DFT results

With r2SCAN+rVV10 with HSE06 band edges, we obtain for V on Zn's site in Zn2TeSe [P3m1] (site 1b at 1/3 2/3 0.47, in the growth that favours it most) a formation energy (EF = Eg/2) of 1.34 eV. Calculations on a C-on-Sb substitution in zinc-blende InSb [F-43m, no. 216] (defect formation energy minimized over growth conditions) with r2SCAN+rVV10 with HSE06 band edges yield a formation energy (EF = Eg/2) of 2.86 eV. Calculations on an Ag-site vacancy in Hg2AgBS4 [Pmn2_1, no. 31] (defect formation energy minimized over growth conditions) with r2SCAN with HSE06 band edges (remark: further charges may be stable) yield a formation energy (EF = Eg/2) of 0.44 eV. Calculations on the H interstitial in La2SrO4 [Fd-3m, no. 227] (defect formation energy minimized over growth conditions) with r2SCAN with HSE06 band edges yield a formation energy (EF = Eg/2) of 0.69 eV.